* SrRhZn3 [P4/nmm], Sr migration by the vacancy mechanism, path: the easiest that leads in all three directions: r2SCAN on a learned potential's paths migration barrier in all three directions 1.78 eV
* Y$_4$Zr$_3$O$_{12}$ (yttrium zirconium oxide) [P$\bar{1}$], $\mathrm{V_{Y}}$ migration, ion charge: 3, path: the easiest that leads in all three directions: r2SCAN on a learned potential's paths migration barrier in all three directions 3.38 eV
* cubic perovskite BaNbO$_3$ [Pm$\bar{3}$m], diffusion of interstitial oxygen, path: the easiest that leads in all three directions: r2SCAN on a learned potential's paths migration barrier in all three directions 1.33 eV
* HP-LaPtSn, $\mathrm{V_{La}}$ migration, path: the easiest that leads in all three directions: r2SCAN on a learned potential's paths migration barrier in all three directions 3.01 eV